DFT results

Crystal  Symmetry  System  Theory  Remark  Result
ScZr6Zn2  C2/m  -  r²SCAN  -  density 6.23 g/cm³
ZnSe(110) (F-43m) deposited on Ba₃V₂O₈(01-12) (R-3m)  -  -  r2SCAN+rVV10 with HSE06 band edges  -  valence offset (film less substrate) 2.64 eV; conduction offset (film less substrate) -0.362 eV
AuCu₅  Cmmm  wavelength: 1550, thickness: 10  r²SCAN  -  yellowness b* 9; chroma C* 9; share of sunlight that a flat surface absorbs 20 %; transmittance of daylight through a film 10 nm thick 39 %; width of the hyperbolic range of photon energy 0.00 eV; contrast of the reflectance between polarisations at 1550 nm 1 points
PdSeTe  P-3m1  -  optB86b-vdW  -  barrier to sliding 7.40 meV/Å²; barrier to sliding, at the harder gap if there are two 11.72 meV/Å²
Sc6TcO12  R-3  -  r2SCAN shifted to the HSE06 gap  -  calculated onset above band gap 0.03 eV; onset of direct absorption at 10 per μm 3.26 eV; direct absorption at 589 nm 0.00 per μm; efficiency of an ideal solar cell 0.5 μm thick by direct absorption 9.8 %
Al5Nb3O12  Cmcm  -  HSE06  -  calculated band gap 1.98 eV
CuIr₅Ti₆  Cmmm  -  r²SCAN  -  bulk modulus 225 GPa
palladium tetrafluoride (PdF₄)  Fdd2  -  r2SCAN + spin-orbit coupling  The undoped crystal's own electrons and holes change the coefficient by 10 μV/K or more up to 10¹⁹ per cm³ at 900 K, and the second set's often at heavier doping and lower temperature too. Those values hang on the gap, and on giving electrons and holes the same relaxation time. r2SCAN usually makes a gap too narrow. HSE06 gives these bands a gap of 2.97 eV; The holes are so heavy that they may hop rather than move in bands, which the calculation assumes  undoped Seebeck coefficient (600 K) -232 μV/K; undoped Seebeck coefficient (900 K) -168 μV/K
ZrSiSe(001) (P4/nmm)/PbS(100) (Fm-3m)  -  -  r2SCAN+rVV10  -  shortest distance across 3.26 Å; interface dipole 0.51 eV
GaSrZn₃  I4mm  -  PBEsol  -  volume 19.6 Å³/atom
Cu₇O₁₆Y₄  P-1  neutral vacancy on the yttrium sublattice (V_Y), Wyckoff position 2i (0.15, 0.82, 0.21), Y-rich limit  r²SCAN  -  unrelaxed formation energy 13.10 eV; change of net moment 1 μB
Ba₂CuGe₆Ni  Amm2  -  PBEsol  -  lowest optical phonon at the zone centre (negative if imaginary) 80.40 cm⁻¹
Be2PN3  Cmc21  Sc on Be's site  HSE06  -  transition level above valence band (+1/0) 5.00 eV; transition level below conduction band (+1/0) 1.32 eV; transition level above valence band (0/-1) 5.09 eV; transition level below conduction band (0/-1) 1.24 eV
CrH₆K₃  Fm-3m  neutral vacancy on the potassium sublattice (V_K) (6-fold site), simulation box of 40 atoms  HSE06  doubtful  calculated widest gap near the Fermi level 1.378 eV
La2RhIn6Sn2  P4/mmm  -  r²SCAN  -  colour CIELAB (L*) 83; colour CIELAB (a*) -1; colour CIELAB (b*) 1; colour CIELAB (C*) 2
CHo₂N₆Si₄  P2₁/c  carbon-on-nitrogen antisite defect (C_N), Wyckoff 4e, x = 0.46, y = 0.71, z = 0.99  DD-RSH-CAM  4f levels left out  transition level above valence band (+1/0) 0.59 eV; transition level below conduction band (+1/0) 4.42 eV; transition level above valence band (0/-1) 1.91 eV; transition level below conduction band (0/-1) 3.10 eV
FSb₃Sr₅  I4/mcm  electrons  HSE06 + spin-orbit coupling  -  Seebeck coefficient at 900 K (doping 1e+18 per cm³) -614 μV/K; Seebeck coefficient at 900 K (doping 1e+19 per cm³) -457 μV/K; Seebeck coefficient at 900 K (doping 1e+20 per cm³) -264 μV/K; Seebeck coefficient at 900 K (doping 1e+21 per cm³) -91 μV/K
Cl₆K₂TlU  C2/m  -  r2SCAN+U  -  effective density of valence states at 300 K 7.6e+20 per cm³; distance to the next valence band of its spin 0.04 eV; distance to the valence top of the other spin 2.59 eV
I₂O₄Sr₃Te  Amm2  -  r²SCAN  -  electrons per atom (filled shells, O 2p) 5.2; band centre from the valence band top (filled shells, O 2p) -1.91 eV
rutile tin dioxide  -  vacancy on the tin sublattice adjacent to tantalum incorporated on the tin sublattice (V_Sn–Ta_Sn)  HSE06  Ta_Sn–v_Sn(+2) can rearrange into a lower defect; the host may rearrange around Ta_Sn–v_Sn(+2); a lower state of Ta_Sn–v_Sn(+2) may be missing; Ta_Sn–v_Sn can rearrange into a lower defect; v_Sn(0) can rearrange into a lower defect; the host may rearrange around v_Sn(0); v_Sn can rearrange into a lower defect  binding energy (positive if they attract) (Fermi level at the valence band's top) 2.79 eV
Cu₂MgO₈V₂  C2/m  -  r²SCAN  -  electron density of states mass 12 m_e; effective density of conduction states at 300 K 1.1e+21 per cm³; distance to the next conduction band of its spin 0.01 eV; hole mass 4.3 m_e; hole density of states mass 3.6 m_e; effective density of valence states at 300 K 1.7e+20 per cm³
Ag3VO4  Pmn21  -  r²SCAN  -  formation energy -1.23 eV/atom
ordered BaGa₂Sn₀.₅Ge₁.₅  P-4m2  -  r²SCAN  -  states at Fermi level with spin-orbit coupling 0.32 per eV per atom
AuCu₂Pd  Pmmn  -  r²SCAN  -  colour CIELAB (L*) 83; colour CIELAB (a*) 0.00; colour CIELAB (b*) 6; colour CIELAB (C*) 6